Computed values

With MACE-MPA-0 (machine-learned potential), we obtain for Fe5CoNi2 (I4/mmm) (remark: without LO-TO splitting) a maximum zone-center phonon frequency (no LO-TO splitting) of 246 cm⁻¹.
With r2SCAN, we obtain for the (0 0 1) surface of MgZr2Ga2 (P4/mbm) a γ_surf of 1.98 J/m2.